Within r2SCAN+U, FeMnO₆Sb in Pmn2₁ is found to have a largest local moment of 3.98 Bohr magnetons, a magnetization of 0.00 T and a magnetic energy difference ΔE = E_other − E_FM (lowest-energy other order) of -40 meV per magnetic atom.
Within DFT-HSE06, Ni₅Sn₂ in P4/mmm is found to have a V/N of 13.9 A^3/atom.
LaMgPt₂Zn₂ in P3̄m1 was studied in DFT-r2SCAN, where its electronic density of states N(E_F) with SO coupling equals 0.31 per eV per atom and its cohesive energy per atom with spin-orbit coupling (SOC) equals 3.97 eV/atom.
Within DFT-r2SCAN, the indium-hydrogen pair (In_Hf–Hᵢ) in monoclinic hafnium(IV) oxide is found to have a metastable (0/1-) thermodynamic transition level above the valence band edge of 4.75 eV and a metastable (1-/2-) thermodynamic transition level above the valence band edge of 2.35 eV.
Ac₃O₈PuRb₄ in R3̄m was studied in DFT-r2SCAN, where its electron eff. mass (ab plane) equals 0.45 m_e and its electron effective mass along the c axis equals 0.56 m_e.
Within r2SCAN+rVV10, Rb2LaPaTe4 in P2/m is found to have a computed band-gap energy (incl. SOC) of 0.00 eV.
BiRhSe in P2₁3 was studied in DFT-r2SCAN, where its V/N equals 21.2 A^3/atom.
Within DFT-r2SCAN, FrO₈P₃ in P3̄ is found to have an energy above hull (E_hull) of 5 meV atom⁻¹, a ρ of 4.32 g/cm³ and a heat of formation with spin-orbit effects included of -2.237 eV/atom.
Within DFT-r2SCAN, a ruthenium dopant on a gallium site in L12 Fe₃Ga (site fraction 1/8) is found to have an a-axis length of 3.654 Å, a ⟨d_NN⟩ (dopant site, 12-fold coordination) of 2.610 Å and a volume change per atom of 1.124 %.
monoclinic La₂Si₂O₇(001) on top of rhombohedral CaSnF₆(011̄2) was studied in r2SCAN+rVV10 with HSE06 band edges, where its valence band offset ΔE_v (positive if lower in CaSnF₆) equals 3.58 eV and its conduction band offset ΔE_c (positive if lower in CaSnF₆) equals 2.56 eV.
Cl₂F₂Tc in Immm was studied in r2SCAN+rVV10 shifted to the HSE06 gap, where its refractive index extrapolated to infinite wavelength equals 2.13, its optical dielectric constant equals 4.54, its refractive index n (λ = 589 nm) equals 2.23, its long-wavelength birefringence equals 0.467, its birefringence at 589 nm equals 0.577 and its optical absorption edge at 1 μm⁻¹ (direct transitions only) equals 2.76 eV.
Within DFT-r2SCAN, Pt2Si3 in P63/mmc is found to have an ε″(633 nm) of 12.
Within DFT-r2SCAN, Ba2Au5Si2 in P4/mmm is found to have a ħω_p (intraband, unscreened) of 3.84 eV, a smallest eigenvalue of the unscreened plasma frequency tensor of 2.57 eV, a ħω of the lowest plasmon of 10.83 eV, a plasmonic FOM (−Re ε/Im ε) at 633 nm of 0.22 and an opaque-surface solar absorptance α_sol of 50 %.
AlBiO₆Pt in P3̄1c was studied in DFT-r2SCAN, where its mean Bader charge on bismuth atoms equals 2.55 e, its mean Bader charge on platinum atoms equals 1.73 e, its mean Bader charge on aluminum atoms equals 2.59 e and its mean Bader charge on oxygen atoms equals -1.15 e.
Within DFT-r2SCAN, AgBO₄Si in I4̄ is found to have an energy above hull (E_hull) of 40 meV atom⁻¹, a cohesive energy (E_coh) of 5.80 eV/atom and a ρ of 4.46 g/cm³.
CuFeZn₆ in P4/mmm was studied in DFT-r2SCAN, where its ρλ figure of merit along the worst transport axis equals 28.9 ×10⁻¹⁶ Ω m².
cubic double perovskite Ba₂O₆UZn was studied in DFT-r2SCAN, where its formation energy from the elements equals -3.02 eV/atom.
Within r2SCAN+rVV10 with HSE06 band edges, monoclinic BeP₂(111̄) with a body-centered cubic Mo(110) overlayer (remark: this method failed a lab check: a barrier's change between two metals on one substrate) is found to have an n-type Schottky barrier of 0.767 eV and a p-type Schottky barrier of 0.782 eV.
Cu₂Y₅ in C2/c was studied in DFT-r2SCAN, where its V_zz at the Cu nucleus equals 3.73 ×10²¹ V/m², its Cu-site field-gradient asymmetry parameter equals 0.51, its magnitude of C_Q(Cu) equals 19.9 MHz and its highest ν_NQR(Cu) equals 10.4 MHz.
Co₅Ni₆Rh in Cmmm was studied in DFT-r2SCAN, where its magnetization equals 1.31 T and its spin polarization at E_F equals -56 %.
Ba₂HgS₅ in Pnma was studied in r2SCAN+rVV10, where its shear modulus equals 18.5 GPa, its Young's modulus of elasticity equals 47.6 GPa, its Poisson coefficient equals 0.29, its ρ equals 4.82 g/cm³, its incompressibility K equals 35.8 GPa and its universal anisotropy index (5G_V/G_R + K_V/K_R − 6) equals 0.40.
Within DFT-r2SCAN, Ir₆MnV in P6̄m2 is found to have a Mn-site μ_spin magnitude (incl. SOC) of 3.31 Bohr magnetons.
SeS₂ (selenium disulphide) in C2 was studied in r2SCAN+D3(BJ), where its V/N equals 25.6 A^3/atom.
the La₅N₉Si₃(110) surface in Cmce (terminated by half a plane of La₄N₄ over La, from the bulk band edges) was studied in DFT-HSE06, where its valence band maximum below the vacuum level equals 3.28 eV.
USb₂ (uranium diantimonide) in P4/nmm (ε_[110] = +1.5%, uniaxial) was studied in DFT-PBEsol, where its net spin moment equals 0.00 μ_B/atom.
Within DFT-r2SCAN, AgCl (silver monochloride) in P6₃/mmc is found to have a ρ of 5.53 g/cm³, an energy above the lowest-energy combination of other phases of 7 meV atom⁻¹ and a cohesive energy (E_coh) of 2.72 eV/atom. Measurements on AgCl (Fm-3m) find a cohesive energy of 533.3 kJ/mol (298 K). Measurements on AgCl (rock salt, Fm-3m) find a density of 5.589 g/cm³ (293 K, X-ray).
Within DFT-r2SCAN, SrAgZn2Al in Imm2 is found to have a C44 of 32.5 GPa, a C55 of 29.3 GPa and a C66 of 16.8 GPa.
Within DFT-r2SCAN, Al₂Fe₁₅Nd₂ in R3̄m is found to have a V/N of 14.4 A^3/atom.
Within r2SCAN+rVV10, S₃SrTh in Pnma is found to have an energy above hull (E_hull) of 25 meV atom⁻¹, a cohesive energy (E_coh) of 5.89 eV/atom, a ρ of 5.47 g/cm³ and a heat of formation with spin-orbit effects included of -2.385 eV/atom.
Ag₂Cl₂HgO in Cmc2₁ was studied in DFT-r2SCAN, where its V/N equals 22.4 A^3/atom.
MgO₄ScV in C2/m was studied in r2SCAN+U, where its net spin moment equals 0.00 μ_B/atom.
a cubic Ge(110)/cubic AlP(110) stack was studied in r2SCAN+rVV10, where its ideal work of separation equals 2.26 J/m2 and its minimum distance across the interface equals 2.36 Å.